Calculated properties

Crystal  Space group  Method  Result
Sn$_{2}$Cu$_{2}$Zr  I4/mmm, no. 139  r2SCAN+SOC  cell volume 188.9 Å³; number of atoms in the cell 10
Cd$_{2}$K$_{2}$F$_{2}$Br$_{3}$Cl  Pm, no. 6  PBEsol  volume of the unit cell (Z = 1) 277.2 Å³; volume per atom 27.72 Å³
VTaHfN$_{3}$  P3m1, no. 156  PBEsol  volume of the unit cell 60.72 Å³; number of atoms in the cell 6
CuB₂O₄  P4₂/mnm, no. 136  r2SCAN+U  unit cell volume (14 atoms) 114.1 Å³
OsCa$_{2}$H$_{6}$  Fm-3m, no. 225  r²SCAN  volume of the conventional unit cell (Z = 4) 375.1 Å³
α-lithium aluminate  -  CHGNet 0.3.0+D3(BJ) (machine-learned potential)  cell volume (hexagonal axes) 96.32 Å³; number of atoms in the cell 12
Al$_{6}$LuY  P-6m2, no. 187  r²SCAN  volume of the unit cell (8 atoms) 151.9 Å³
ZrSiO4  Cmmm  SevenNet-0 (machine-learned potential)  unit cell volume (Z = 2) 126.3 Å³; volume per atom 10.52 Å³
cuprite cuprous oxide  -  PET-OMAD-S+D3(BJ) (machine-learned potential)  conventional cell volume 73.35 Å³; number of formula units Z 2
gamma-indium monoselenide  R3m, no. 160  optB88-vdW  unit cell volume (hexagonal axes) 370.3 Å³; number of atoms in the cell 12
C2H7BF4N4O  P21/c  r2SCAN+rVV10  unit cell volume 658.2 Å³; number of atoms in the cell 76
Rh$_{4}$FeGe$_{3}$  Pbam, no. 55  PBE  volume of the unit cell 227.4 Å³; number of formula units Z 2; volume per atom 14.21 Å³
MgSrP$_{2}$Se$_{6}$  Pc, no. 7  r2SCAN+rVV10  unit cell volume (20 atoms) 492.6 Å³
ZnLaPO  P4/nmm, no. 129  r²SCAN  volume of the unit cell (8 atoms) 145.0 Å³
SnSi$_{2}$Ge$_{3}$  P3m1, no. 156  PBEsol  unit cell volume 141.3 Å³; number of atoms in the cell 6
Zn$_{2}$CdMgO$_{4}$  P3m1, no. 156  SevenNet-0 (machine-learned potential)  unit cell volume 107.5 Å³; number of formula units Z 1